Simulation summary

* Cu2 Y1 Zr1 [#225]: rev-vdW-DF2 N(E) within ~0.2 eV of EF 1.370 states/eV per atom, average Fermi velocity 2.512 10⁵ m/s, maximum site-projected spin moment 0.000 Bohr magnetons
* β-ZrSi, -1.2% strain applied along the [010] axis: HLE17 N(E) within ~0.2 eV of EF 0.309 states/eV per atom
* C1 N1 Nb4 V2 [#164]: r²SCAN N(E) within ~0.2 eV of EF 0.597 states/eV per atom, spin polarisation in the vicinity of the Fermi level 30.87 %, maximum site-projected spin moment 1.873 Bohr magnetons
* Ru1 Ti1 V2 [#216], at 6 GPa: HISS N(E) within ~0.2 eV of EF 0.930 states/eV per atom, average Fermi velocity 4.464 10⁵ m/s
* Co6 Nb1 Ta1 [#225], under biaxial strain of +3% in the (110) plane, other dimensions fixed: r²SCAN+rVV10 N(E) within ~0.2 eV of EF 0.772 states/eV per atom, energy relative to the unstrained structure 39.56 meV atom⁻¹, average in-plane stress (tensile positive) 16.85 GPa
* Au1 Ge1 Y2 [#38]: LDA N(E) within ~0.2 eV of EF 0.523 states/eV per atom, average Fermi velocity 3.298 10⁵ m/s
* Mg1 Rh2 Zn1 [#123]: SCAN N(E) within ~0.2 eV of EF 0.630 states/eV per atom, average Fermi velocity 5.196 10⁵ m/s
* Ge1 Ni3 S4 [#25]: N12 N(E) within ~0.2 eV of EF 0.778 states/eV per atom
* Mn2ZnC [R-3m]: optB86b-vdW N(E) within ~0.2 eV of EF 0.613 states/eV per atom, average Fermi velocity 2.457 10⁵ m/s, spin polarisation in the vicinity of the Fermi level -26.80 %, maximum site-projected spin moment 2.198 Bohr magnetons
* La4 N4 Pd1 Zn1 [#65]: LDA N(E) within ~0.2 eV of EF 0.413 states/eV per atom
* CsCl-type CoGa, +2% (111) biaxial strain: GW (G0W0@PBEsol) N(E) within ~0.2 eV of EF 0.728 states/eV per atom, average Fermi velocity 2.195 10⁵ m/s
* Mo1 Ta1 Ti2 [#123]: r²SCAN N(E) within ~0.2 eV of EF 1.524 states/eV per atom, average Fermi velocity 3.505 10⁵ m/s
* TiCo [Pm-3m], -2.4% uniaxial strain along [111]: HSE06 N(E) within ~0.2 eV of EF 0.300 states/eV per atom, spin polarisation in the vicinity of the Fermi level 58.12 %
* Al1 Ru8 [#139]: r²SCAN N(E) within ~0.2 eV of EF 1.431 states/eV per atom
* Ba2TiMnSe6 [P-3m1], +2.25% biaxial strain in the (0001) plane, other dimensions held: r²SCAN (remark: not the ground state) N(E) within ~0.2 eV of EF 0.183 states/eV per atom, spin polarisation in the vicinity of the Fermi level 41.11 %, maximum site-projected spin moment 3.311 Bohr magnetons, energy relative to the unstrained structure 7.663 meV atom⁻¹, average in-plane stress (tensile positive) 1.988 GPa
* MgPd5 [Cmmm], at 4.5 GPa: MS2 N(E) within ~0.2 eV of EF 0.937 states/eV per atom